C8H6FKO3 (space group P2_1/c) by r2SCAN+rVV10 → oxygen 2p occupation number per atom 4.6, occupied O 2p band centre relative to the VBM -3.28 eV, fluorine 2p occupation number per atom 5.2, occupied F 2p band centre relative to the VBM -5.77 eV
Ra3Sc2O5F2 (space group I4/mmm) by r2SCAN → scandium 3d occupation number per atom 1.3, occupied Sc 3d band centre relative to the VBM -2.02 eV, oxygen 2p occupation number per atom 5.2, occupied O 2p band centre relative to the VBM -1.44 eV, fluorine 2p occupation number per atom 5.8, occupied F 2p band centre relative to the VBM -4.14 eV
La3Ni7Cu2 (space group R-3m) by r2SCAN → copper 3d occupation number per atom 9.7, normalized first moment of the occupied Cu 3d projected density of states about E_F -3.31 eV
ZrRuGa5 (space group P4/mmm) by r2SCAN → zirconium 4d occupation number per atom 3.3, normalized first moment of the occupied Zr 4d projected density of states about E_F -2.83 eV, ruthenium 4d occupation number per atom 7.6, normalized first moment of the occupied Ru 4d projected density of states about E_F -2.68 eV, gallium 4s occupation number per atom 1.0, normalized first moment of the occupied Ga 4s projected density of states about E_F -6.99 eV
Y2CoIrGa4 (space group Amm2) by r2SCAN → yttrium 4d occupation number per atom 2.1, normalized first moment of the occupied Y 4d projected density of states about E_F -2.56 eV, cobalt 3d occupation number per atom 7.9, normalized first moment of the occupied Co 3d projected density of states about E_F -1.59 eV, iridium 5d occupation number per atom 8.1, normalized first moment of the occupied Ir 5d projected density of states about E_F -2.79 eV
La2Rh5Ga4 (space group Fmmm) by r2SCAN → lanthanum 5d occupation number per atom 1.9, normalized first moment of the occupied La 5d projected density of states about E_F -2.65 eV, lanthanum 4f occupation number per atom 0.2, normalized first moment of the occupied La 4f projected density of states about E_F -1.80 eV, rhodium 4d occupation number per atom 8.4, normalized first moment of the occupied Rh 4d projected density of states about E_F -2.38 eV
AgPO4 (space group C2/c) by r2SCAN → silver 4d occupation number per atom 9.1, occupied Ag 4d band centre relative to the VBM -3.52 eV, phosphorus 3p occupation number per atom 1.0, occupied P 3p band centre relative to the VBM -4.94 eV, oxygen 2p occupation number per atom 4.9, occupied O 2p band centre relative to the VBM -2.88 eV
WSb2O6 (space group P2_1) by r2SCAN → oxygen 2p occupation number per atom 4.9, occupied O 2p band centre relative to the VBM -3.29 eV
YbHgO2 (space group R-3m) by r2SCAN → oxygen 2p occupation number per atom 5.0, normalized first moment of the occupied O 2p projected density of states about E_F -3.66 eV
C16H14OS (space group Pc) by r2SCAN+rVV10 → sulfur 3p occupation number per atom 3.8, occupied S 3p band centre relative to the VBM -3.39 eV
Na3Ce2NpTe6 (space group C2/m) by r2SCAN+rVV10 → tellurium 5s occupation number per atom 1.7, occupied Te 5s band centre relative to the VBM -10.64 eV, tellurium 5p occupation number per atom 4.7, occupied Te 5p band centre relative to the VBM -2.23 eV
Hf2Co2In (space group Immm) by r2SCAN → hafnium 5d occupation number per atom 3.1, normalized first moment of the occupied Hf 5d projected density of states about E_F -2.44 eV, cobalt 3d occupation number per atom 7.8, normalized first moment of the occupied Co 3d projected density of states about E_F -2.30 eV, indium 5s occupation number per atom 1.1, normalized first moment of the occupied In 5s projected density of states about E_F -6.86 eV
stannite Cu2CdGeTe4 by r2SCAN+rVV10 → germanium 4p occupation number per atom 2.4, tellurium 5s occupation number per atom 1.8, occupied Te 5s band centre relative to the VBM -11.76 eV, tellurium 5p occupation number per atom 4.6, occupied Te 5p band centre relative to the VBM -3.28 eV
MgCoSnF6 (space group P312) by r2SCAN+U → cobalt 3d occupation number per atom 7.1, occupied Co 3d band centre relative to the VBM -2.59 eV, tin 5s occupation number per atom 1.9, occupied Sn 5s band centre relative to the VBM -3.26 eV, tin 5p occupation number per atom 0.6, occupied Sn 5p band centre relative to the VBM -5.00 eV
K4SnSb2F14 (space group P-1) by r2SCAN → potassium 3p occupation number per atom 6.0, occupied K 3p band centre relative to the VBM -10.72 eV, tin 5s occupation number per atom 0.5, occupied Sn 5s band centre relative to the VBM -6.79 eV, tin 5p occupation number per atom 0.7, occupied Sn 5p band centre relative to the VBM -4.51 eV
FeNi (space group P-6m2) by r2SCAN → iron 3d occupation number per atom 6.8, normalized first moment of the occupied Fe 3d projected density of states about E_F -2.67 eV, nickel 3d occupation number per atom 8.8, normalized first moment of the occupied Ni 3d projected density of states about E_F -2.31 eV
LaAcNi2Sb2 (space group P-3m1) by r2SCAN → lanthanum 5d occupation number per atom 2.1, normalized first moment of the occupied La 5d projected density of states about E_F -2.52 eV, lanthanum 4f occupation number per atom 0.2, normalized first moment of the occupied La 4f projected density of states about E_F -1.63 eV, actinium 6d occupation number per atom 2.2, actinium 5f occupation number per atom 0.4
Ta6FeGa2 (space group P-62m) by r2SCAN → gallium 4p occupation number per atom 2.5, normalized first moment of the occupied Ga 4p projected density of states about E_F -3.06 eV
BaSrCaMgSi2O8 (space group P3m1) by r2SCAN → barium 5p occupation number per atom 5.9, occupied Ba 5p band centre relative to the VBM -10.04 eV, silicon 3p occupation number per atom 0.9, occupied Si 3p band centre relative to the VBM -3.55 eV, oxygen 2p occupation number per atom 5.3, occupied O 2p band centre relative to the VBM -2.05 eV
ZrTi3Zn (space group Cmcm) by r2SCAN → zirconium 4d occupation number per atom 3.6, normalized first moment of the occupied Zr 4d projected density of states about E_F -1.47 eV, titanium 3d occupation number per atom 2.9, normalized first moment of the occupied Ti 3d projected density of states about E_F -1.12 eV, zinc 3d occupation number per atom 9.9, normalized first moment of the occupied Zn 3d projected density of states about E_F -7.20 eV
Ti5Si3C (space group P63/mcm) by r2SCAN → titanium 3d occupation number per atom 3.0, normalized first moment of the occupied Ti 3d projected density of states about E_F -1.97 eV, silicon 3p occupation number per atom 3.1, normalized first moment of the occupied Si 3p projected density of states about E_F -2.99 eV, carbon 2p occupation number per atom 3.3, normalized first moment of the occupied C 2p projected density of states about E_F -3.52 eV
CaRh2GaSn (space group P4/nmm) by r2SCAN → tin 5s occupation number per atom 1.4, normalized first moment of the occupied Sn 5s projected density of states about E_F -8.10 eV, tin 5p occupation number per atom 2.9, normalized first moment of the occupied Sn 5p projected density of states about E_F -3.20 eV
Y4Mg3Rh (space group P4/mmm) by r2SCAN → yttrium 4d occupation number per atom 2.3, normalized first moment of the occupied Y 4d projected density of states about E_F -1.38 eV, rhodium 4d occupation number per atom 8.4, normalized first moment of the occupied Rh 4d projected density of states about E_F -2.35 eV
C6H6CuIN2O (space group P2_1/c) by r2SCAN+rVV10 → copper 3d occupation number per atom 9.8, occupied Cu 3d band centre relative to the VBM -1.57 eV, carbon 2p occupation number per atom 2.5, occupied C 2p band centre relative to the VBM -6.82 eV, oxygen 2p occupation number per atom 4.4, occupied O 2p band centre relative to the VBM -6.43 eV